Sb2SiSe7 (P1, #1); r²SCAN+rVV10; cell volume: 2298 Å³; number of atoms in the cell: 80; volume per atom: 28.73 Å³
TiSi3C4 (P-4m2, #115); GGA-PBEsol; cell volume (Z = 1): 87.70 Å³; volume per atom: 10.96 Å³
LiCaBi (F-43m, #216); r²SCANh; cell volume: 376.8 Å³; number of formula units Z: 4
Cs3PdC2 (P-31m, #162); r²SCAN; cell volume (12 atoms): 457.8 Å³
FePdPt2 (I4/mmm); PET-OMat-S (machine-learned potential); cell volume: 118.2 Å³; number of atoms in the cell: 8
BeCu2Cl4 (I-42m, #121); GFN1-xTB (tight binding); cell volume: 300.4 Å³; number of atoms in the cell: 14; volume per atom: 21.46 Å³
Sr3NiO4 (R-3c); r²SCAN+rVV10; cell volume (hexagonal axes, Z = 6): 731.7 Å³
BaAu2InSn (P4/nmm, #129); PET-MAD-S 1.6 (machine-learned potential); cell volume (10 atoms): 264.0 Å³
Sc2InGaSe6 (P-3m1, #164); r²SCAN; cell volume: 260.9 Å³; number of formula units Z: 1; volume per atom: 26.09 Å³
schneiderhöhnite (Fe4As5O13); GGA-PBEsol (remark: not the ground state; doubtful: the cell isn't fully relaxed); cell volume (44 atoms): 584.9 Å³
Pr3Cu4Sn4 (Immm, #71); r²SCAN; cell volume (Z = 2): 488.6 Å³
NaCaBi (F-43m, #216); r²SCAN; cell volume: 418.8 Å³; number of formula units Z: 4; volume per atom: 34.90 Å³